When CdCaO2 (P3_121) is calculated with SCAN+rVV10, the unit cell volume (12 atoms) is 193.9 Å³.